First-principles data

compound	space group	case	theory	remark	result
LaTiAgN	Cmcm	in the LaZrAgN lattice	PBEsol	-	calculated energy band gap 0.00 eV
Ca₅Bi₃O(1 0 1) surface	I4/mcm	terminated by half a layer of Ca, with Bi beneath	r2SCAN+rVV10	-	surface energy σ 0.82 J/m2
Ba2SrRu3O9	R-3m	-	rSCAN	-	density of states within about 0.4 eV of the Fermi energy 0.591 states/eV per atom
TlInF₄	C2/c	-	r²SCAN	-	electron effective mass 0.58 m0
CsPrS₂	R3̄m	S interstitial	HSE06	4f levels left out	(+2/0) charge transition level above the VBM 0.68 eV; (+2/0) charge transition level below the CBM 2.32 eV; (0/-2) charge transition level above the VBM 2.77 eV; (0/-2) charge transition level below the CBM 0.24 eV
film of trigonal Se(101̄0) on rhombohedral Ga₂O₃(0001)	-	-	r2SCAN+rVV10 with HSE06 band edges	-	VBO (Se − Ga₂O₃) 1.36 eV; CBO (Se − Ga₂O₃) -1.70 eV
Sr₂CaPd	Pnma	-	r²SCAN	-	density of electronic states at εF 0.60 per eV per atom
Ba₆Sc₂W₃O₁₈	R3̄m	-	r²SCAN	-	enthalpy of formation -3.15 eV atom⁻¹